r2SCAN gives La3ZnGa2 intermetallic in P4/mmm a main component V_zz of the EFG tensor at Zn of 1.24 ×10²¹ V/m², an EFG asymmetry parameter η at the Zn site of 0.00, an absolute value of the nuclear quadrupole coupling constant of zinc of 3.67 MHz, a highest nuclear quadrupole resonance frequency of zinc of 1.10 MHz, a main component V_zz of the EFG tensor at Ga of -3.06 ×10²¹ V/m² and an EFG asymmetry parameter η at the Ga site of 0.00. r2SCAN+rVV10 predicts that CdOH in C2/m has a main component V_zz of the EFG tensor at H of 4.41 ×10²¹ V/m², an EFG asymmetry parameter η at the H site of 0.00, an absolute value of the nuclear quadrupole coupling constant of hydrogen of 0.305 MHz and a highest nuclear quadrupole resonance frequency of hydrogen of 0.229 MHz. r2SCAN predicts that Na3NbOF6 in P212121 has a main component V_zz of the EFG tensor at Nb of -12.2 ×10²¹ V/m², an EFG asymmetry parameter η at the Nb site of 0.27, an absolute value of the nuclear quadrupole coupling constant of niobium of 94.5 MHz, a highest nuclear quadrupole resonance frequency of niobium of 15.7 MHz, a main component V_zz of the EFG tensor at O of -4.29 ×10²¹ V/m² and an EFG asymmetry parameter η at the O site of 0.08. r2SCAN+U gives the thallium molybdenum fluoride Tl3MoF6 in R-3m a main component V_zz of the EFG tensor at Tl of -11.1 ×10²¹ V/m² and an EFG asymmetry parameter η at the Tl site of 0.65. r2SCAN+rVV10 gives the potassium calcium magnesium arsenide K2CaMgAs2 in P-4m2 a main component V_zz of the EFG tensor at As of -11.8 ×10²¹ V/m², an EFG asymmetry parameter η at the As site of 0.65, an absolute value of the nuclear quadrupole coupling constant of arsenic of 88.8 MHz and a highest nuclear quadrupole resonance frequency of arsenic of 47.5 MHz. r2SCAN predicts that Na2HF in R-3m has a main component V_zz of the EFG tensor at Na of 0.015 ×10²¹ V/m², an EFG asymmetry parameter η at the Na site of 0.00, an absolute value of the nuclear quadrupole coupling constant of sodium of 0.038 MHz, a highest nuclear quadrupole resonance frequency of sodium of 0.019 MHz, a main component V_zz of the EFG tensor at H of 0.018 ×10²¹ V/m² and an EFG asymmetry parameter η at the H site of 0.00. r2SCAN+rVV10 gives GdPSe3S in P-1 a main component V_zz of the EFG tensor at S of 17.0 ×10²¹ V/m², an EFG asymmetry parameter η at the S site of 0.09, an absolute value of the nuclear quadrupole coupling constant of sulfur of 28.6 MHz and a highest nuclear quadrupole resonance frequency of sulfur of 14.3 MHz. r2SCAN gives La4Ga2Sn5 intermetallic in P2/m a main component V_zz of the EFG tensor at Ga of -3.99 ×10²¹ V/m², an EFG asymmetry parameter η at the Ga site of 0.98, an absolute value of the nuclear quadrupole coupling constant of gallium of 16.5 MHz and a highest nuclear quadrupole resonance frequency of gallium of 9.49 MHz. r2SCAN gives Y2PdPt5 intermetallic in Pbam a main component V_zz of the EFG tensor at Y of -0.87 ×10²¹ V/m², an EFG asymmetry parameter η at the Y site of 0.12, a main component V_zz of the EFG tensor at Pd of -7.31 ×10²¹ V/m², an EFG asymmetry parameter η at the Pd site of 0.05, an absolute value of the nuclear quadrupole coupling constant of palladium of 117 MHz and a highest nuclear quadrupole resonance frequency of palladium of 35.0 MHz. r2SCAN+rVV10 gives C6H9GdO9 in P21 a main component V_zz of the EFG tensor at Gd of -4.44 ×10²¹ V/m², an EFG asymmetry parameter η at the Gd site of 0.58, an absolute value of the nuclear quadrupole coupling constant of gadolinium of 136 MHz and a highest nuclear quadrupole resonance frequency of gadolinium of 71.8 MHz. r2SCAN+U gives the thallium magnesium nickel fluoride Tl3MgNi2F9 in P-3m1 a main component V_zz of the EFG tensor at Mg of 0.018 ×10²¹ V/m², an EFG asymmetry parameter η at the Mg site of 0.00, an absolute value of the nuclear quadrupole coupling constant of magnesium of 0.088 MHz, a highest nuclear quadrupole resonance frequency of magnesium of 0.026 MHz, a main component V_zz of the EFG tensor at Ni of 0.007 ×10²¹ V/m² and an EFG asymmetry parameter η at the Ni site of 0.00. r2SCAN+rVV10 predicts that C10H10ClNO4 in P21/m has a main component V_zz of the EFG tensor at N of 2.78 ×10²¹ V/m², an EFG asymmetry parameter η at the N site of 0.79, an absolute value of the nuclear quadrupole coupling constant of nitrogen of 1.37 MHz, a highest nuclear quadrupole resonance frequency of nitrogen of 1.30 MHz, a main component V_zz of the EFG tensor at Cl of 35.0 ×10²¹ V/m² and an EFG asymmetry parameter η at the Cl site of 0.10. r2SCAN predicts that Mg4NiIr in P4/mmm has a main component V_zz of the EFG tensor at Ni of -3.07 ×10²¹ V/m², an EFG asymmetry parameter η at the Ni site of 0.00, an absolute value of the nuclear quadrupole coupling constant of nickel of 12.0 MHz and a highest nuclear quadrupole resonance frequency of nickel of 6.00 MHz. r2SCAN predicts that Sc3Ir2In3 intermetallic in P-62m has a main component V_zz of the EFG tensor at Sc of 5.27 ×10²¹ V/m², an EFG asymmetry parameter η at the Sc site of 0.31, an absolute value of the nuclear quadrupole coupling constant of scandium of 28.0 MHz, a highest nuclear quadrupole resonance frequency of scandium of 5.95 MHz, a main component V_zz of the EFG tensor at In of -9.92 ×10²¹ V/m² and an EFG asymmetry parameter η at the In site of 0.80. r2SCAN predicts that SrPt2CuAl intermetallic in I-4m2 has a main component V_zz of the EFG tensor at Sr of 5.41 ×10²¹ V/m², an EFG asymmetry parameter η at the Sr site of 0.00, an absolute value of the nuclear quadrupole coupling constant of strontium of 39.9 MHz, a highest nuclear quadrupole resonance frequency of strontium of 6.65 MHz, a main component V_zz of the EFG tensor at Cu of -0.87 ×10²¹ V/m² and an EFG asymmetry parameter η at the Cu site of 0.00. r2SCAN predicts that ScZr2Ni3 intermetallic in P4/mmm has a main component V_zz of the EFG tensor at Sc of -0.61 ×10²¹ V/m², an EFG asymmetry parameter η at the Sc site of 0.00, an absolute value of the nuclear quadrupole coupling constant of scandium of 3.23 MHz, a highest nuclear quadrupole resonance frequency of scandium of 0.692 MHz, a main component V_zz of the EFG tensor at Zr of 0.31 ×10²¹ V/m² and an EFG asymmetry parameter η at the Zr site of 0.00.